Calculated properties

r2SCAN run on Zn2Co3O8 (P6_3mc) (remark: the magnetic order is undecided) finished: net magnetic moment = 3.00 μB/formula unit
r²SCAN+rVV10 run on InGaTe5 (I-4) finished: total spin moment = 0.00 μB/formula unit
LDA run on Sc3VO4Cl4 (Fmm2) (remark: another spin order may be lower) finished: magnetic moment per formula unit = 2.00 μB
r²SCAN+rVV10 run on In3Ga3As2Se6 (Pm) finished: net magnetic moment = 0.00 μB per formula unit
r2SCAN run on Pb2CrReO6 (Fm-3m) (remark: doubtful; another spin order may be lower) finished: net moment = 1.0 μB/formula unit
r2SCAN run on Li3Ni7P4 (C2/m) finished: total magnetic moment = 0.00 μB/formula unit
B1WC run on Na2MnSnI6 (R3) (remark: other calculations of this phase find no net moment) finished: magnetic moment = 5.0 μB per formula unit
r2SCAN run on UPt3 (P6_3/mmc) finished: magnetic moment = 1.85 μB/formula unit